DFT results

r2SCAN run on tetragonal Nb2Rh2GaSb in I-42d, no. 122 finished: electron density of states mass = 0.42 m_e, effective density of conduction states at 300 K = 6.8e+18 per cm³, distance to the next conduction band = 0.00 eV, hole mass = 0.50 m_e, hole density of states mass = 0.89 m_e, effective density of valence states at 300 K = 2.1e+19 per cm³
r²SCAN+rVV10 run on FrNdSe2 in R-3m finished: electron density of states mass = 1.2 m_e, effective density of conduction states at 300 K = 3.2e+19 per cm³, distance to the next conduction band = 2.09 eV, hole mass = 0.86 m_e, hole density of states mass = 1.7 m_e, effective density of valence states at 300 K = 5.7e+19 per cm³
r²SCAN+rVV10 run on orthorhombic CsTbBeSe3 in Cmcm, no. 63 finished: electron density of states mass = 0.74 m_e, effective density of conduction states at 300 K = 1.6e+19 per cm³, distance to the next conduction band = 0.30 eV, hole mass = 0.68 m_e, hole density of states mass = 1.4 m_e, effective density of valence states at 300 K = 4e+19 per cm³
r2SCAN run on AmGeF7 in P21 finished: electron density of states mass = 13 m_e, effective density of conduction states at 300 K = 1.1e+21 per cm³, distance to the next conduction band of its spin = 0.00 eV, distance to the conduction bottom of the other spin = 2.57 eV, hole density of states mass = 20 m_e, effective density of valence states at 300 K = 2.3e+21 per cm³
r2SCAN run on tetragonal Y2Cu2O2SeS in P4mm, no. 99 finished: electron density of states mass = 0.37 m_e, effective density of conduction states at 300 K = 5.6e+18 per cm³, distance to the next conduction band = 0.55 eV, hole mass = 1.0 m_e, hole density of states mass = 2.8 m_e, effective density of valence states at 300 K = 1.2e+20 per cm³
r²SCAN+rVV10 run on HgCdBr2 in R-3m finished: electron density of states mass = 0.27 m_e, effective density of conduction states at 300 K = 3.6e+18 per cm³, distance to the next conduction band = 2.43 eV, hole mass = 1.1 m_e, hole density of states mass = 3.8 m_e, effective density of valence states at 300 K = 1.9e+20 per cm³
r²SCAN+rVV10 run on orthorhombic Rb3AlSb2 in Ibam, no. 72 finished: electron density of states mass = 0.18 m_e, effective density of conduction states at 300 K = 2e+18 per cm³, distance to the next conduction band = 0.73 eV, hole mass = 1.0 m_e, hole density of states mass = 1.9 m_e, effective density of valence states at 300 K = 6.6e+19 per cm³
r²SCAN+U run on rhombohedral Mn2O3 in R-3, no. 148 finished: electron density of states mass = 8.0 m_e, effective density of conduction states at 300 K = 5.6e+20 per cm³, distance to the next conduction band of its spin = 0.05 eV, hole mass = 3.9 m_e, hole density of states mass = 9.2 m_e, effective density of valence states at 300 K = 7e+20 per cm³
r²SCAN+rVV10 run on triclinic C14H14IN3O2 in P-1, no. 2 finished: electron density of states mass = 3.6 m_e, effective density of conduction states at 300 K = 1.7e+20 per cm³, distance to the next conduction band = 0.16 eV, hole mass = 32 m_e, hole density of states mass = 12 m_e, effective density of valence states at 300 K = 1e+21 per cm³
r2SCAN run on SrDy2Al2O7 in I4/mmm finished: electron density of states mass = 0.58 m_e, effective density of conduction states at 300 K = 1.1e+19 per cm³, distance to the next conduction band = 0.82 eV, hole mass = 1.5 m_e, hole density of states mass = 3.1 m_e, effective density of valence states at 300 K = 1.4e+20 per cm³
r2SCAN run on triclinic AgCd2(PO4)2 in P-1, no. 2 finished: electron density of states mass = 16 m_e, effective density of conduction states at 300 K = 1.6e+21 per cm³, distance to the next conduction band of its spin = 1.95 eV, hole mass = 4.8 m_e, hole density of states mass = 9.2 m_e, effective density of valence states at 300 K = 7e+20 per cm³
r2SCAN run on monoclinic Na2NpF6 in C2, no. 5 finished: electron density of states mass = 38 m_e, effective density of conduction states at 300 K = 5.8e+21 per cm³, distance to the next conduction band of its spin = 0.00 eV, hole density of states mass = 48 m_e, effective density of valence states at 300 K = 8.2e+21 per cm³, distance to the next valence band of its spin = 0.00 eV
r²SCAN+U run on orthorhombic Rb2Fe2O(AsO4)2 in Pnma, no. 62 finished: electron density of states mass = 4.7 m_e, effective density of conduction states at 300 K = 2.6e+20 per cm³, distance to the next conduction band of its spin = 0.04 eV, hole mass = 2.8 m_e, hole density of states mass = 3.3 m_e, effective density of valence states at 300 K = 1.5e+20 per cm³
r2SCAN run on monoclinic PbCrO4 finished: electron density of states mass = 1.4 m_e, effective density of conduction states at 300 K = 4e+19 per cm³, distance to the next conduction band = 0.30 eV, hole mass = 1.2 m_e, hole density of states mass = 2.1 m_e, effective density of valence states at 300 K = 7.7e+19 per cm³
r²SCAN+rVV10 run on triclinic C8H20AlNO in P-1, no. 2 finished: electron density of states mass = 1.4 m_e, effective density of conduction states at 300 K = 4e+19 per cm³, distance to the next conduction band = 0.37 eV, hole mass = 11 m_e, hole density of states mass = 11 m_e, effective density of valence states at 300 K = 8.8e+20 per cm³
r²SCAN+U run on Y3FeO6 in Cmc21 finished: electron density of states mass = 12 m_e, effective density of conduction states at 300 K = 1.1e+21 per cm³, distance to the next conduction band of its spin = 0.00 eV, distance to the conduction bottom of the other spin = 1.50 eV, hole mass = 7.4 m_e, hole density of states mass = 5.2 m_e
r²SCAN+rVV10 run on monoclinic Ba6RhAs2Cl3 in C2/m, no. 12 finished: electron density of states mass = 5.7 m_e, effective density of conduction states at 300 K = 3.4e+20 per cm³, distance to the next conduction band = 0.08 eV, hole mass = 7.8 m_e, hole density of states mass = 16 m_e, effective density of valence states at 300 K = 1.6e+21 per cm³
r²SCAN+rVV10 run on KGdPo2 in R-3m finished: electron density of states mass = 1.4 m_e, effective density of conduction states at 300 K = 4.1e+19 per cm³, distance to the next conduction band of its spin = 0.01 eV, hole mass = 0.52 m_e, hole density of states mass = 0.91 m_e, effective density of valence states at 300 K = 2.2e+19 per cm³
r²SCAN+rVV10 run on monoclinic Ba2ZnGeO in P21/m, no. 11 finished: electron density of states mass = 1.7 m_e, effective density of conduction states at 300 K = 5.4e+19 per cm³, distance to the next conduction band = 0.00 eV, hole mass = 0.31 m_e, hole density of states mass = 1.2 m_e, effective density of valence states at 300 K = 3.1e+19 per cm³
r2SCAN run on tetragonal AgBiF4 in I41md, no. 109 finished: electron density of states mass = 9.3 m_e, effective density of conduction states at 300 K = 7.1e+20 per cm³, distance to the next conduction band = 0.37 eV, hole mass = 13 m_e, hole density of states mass = 17 m_e, effective density of valence states at 300 K = 1.7e+21 per cm³
r²SCAN+U run on monoclinic CrSnO4 in P21/c, no. 14 finished: electron density of states mass = 2.1 m_e, effective density of conduction states at 300 K = 7.7e+19 per cm³, distance to the next conduction band of its spin = 0.21 eV, distance to the conduction bottom of the other spin = 1.81 eV, hole mass = 2.8 m_e, hole density of states mass = 3.1 m_e
r²SCAN+rVV10 run on rhombohedral B3N3Cl6 in R3, no. 146 finished: electron density of states mass = 2.2 m_e, effective density of conduction states at 300 K = 8.4e+19 per cm³, distance to the next conduction band = 1.85 eV, hole mass = 2.5 m_e, hole density of states mass = 3.9 m_e, effective density of valence states at 300 K = 1.9e+20 per cm³
r2SCAN run on Li2AgPS4 in Pmn21 finished: electron density of states mass = 3.0 m_e, effective density of conduction states at 300 K = 1.3e+20 per cm³, distance to the next conduction band = 0.00 eV, hole mass = 2.7 m_e, hole density of states mass = 4.8 m_e, effective density of valence states at 300 K = 2.6e+20 per cm³
r²SCAN+U+rVV10 run on KPuVCl6 in P-31c finished: electron density of states mass = 23 m_e, effective density of conduction states at 300 K = 2.8e+21 per cm³, distance to the next conduction band of its spin = 0.00 eV, distance to the conduction bottom of the other spin = 1.63 eV, hole density of states mass = 17 m_e, effective density of valence states at 300 K = 1.8e+21 per cm³
r2SCAN run on K2CdCr2O8·2H2O in P-1 finished: electron density of states mass = 6.4 m_e, effective density of conduction states at 300 K = 4e+20 per cm³, distance to the next conduction band = 0.07 eV, hole mass = 3.7 m_e, hole density of states mass = 3.3 m_e, effective density of valence states at 300 K = 1.5e+20 per cm³
r²SCAN+rVV10 run on triclinic C14H18ClNO3 in P-1, no. 2 finished: electron density of states mass = 9.2 m_e, effective density of conduction states at 300 K = 7e+20 per cm³, distance to the next conduction band = 0.01 eV, hole mass = 19 m_e, hole density of states mass = 9.4 m_e, effective density of valence states at 300 K = 7.2e+20 per cm³
r²SCAN+rVV10 run on triclinic C9H13ClN2O5 in P-1, no. 2 finished: electron density of states mass = 8.7 m_e, effective density of conduction states at 300 K = 6.4e+20 per cm³, distance to the next conduction band = 0.09 eV, hole mass = 32 m_e, hole density of states mass = 12 m_e, effective density of valence states at 300 K = 1.1e+21 per cm³
r²SCAN+rVV10 run on C32H32N2 in P-1 finished: electron density of states mass = 5.4 m_e, effective density of conduction states at 300 K = 3.1e+20 per cm³, distance to the next conduction band = 0.01 eV, hole mass = 7.2 m_e, hole density of states mass = 6.2 m_e, effective density of valence states at 300 K = 3.9e+20 per cm³
r2SCAN run on orthorhombic Na2LaSbS4 in Imma, no. 74 finished: electron density of states mass = 0.83 m_e, effective density of conduction states at 300 K = 1.9e+19 per cm³, distance to the next conduction band = 0.65 eV, hole mass = 0.93 m_e, hole density of states mass = 1.6 m_e, effective density of valence states at 300 K = 4.9e+19 per cm³
r²SCAN+U run on monoclinic YVW2O8 in P2/c, no. 13 finished: electron density of states mass = 3.6 m_e, effective density of conduction states at 300 K = 1.7e+20 per cm³, distance to the next conduction band of its spin = 0.00 eV, distance to the conduction bottom of the other spin = 1.13 eV, hole mass = 4.3 m_e, hole density of states mass = 2.9 m_e
r²SCAN+rVV10 run on monoclinic Sr2PaP3 in C2/m, no. 12 finished: electron density of states mass = 0.81 m_e, effective density of conduction states at 300 K = 1.8e+19 per cm³, distance to the next conduction band = 0.22 eV, hole mass = 2.4 m_e, hole density of states mass = 7.0 m_e, effective density of valence states at 300 K = 4.7e+20 per cm³
r2SCAN run on monoclinic AcRe2O8Br in C2/m, no. 12 finished: electron density of states mass = 1.9 m_e, effective density of conduction states at 300 K = 6.5e+19 per cm³, distance to the next conduction band = 0.00 eV, hole mass = 37 m_e, hole density of states mass = 26 m_e, effective density of valence states at 300 K = 3.3e+21 per cm³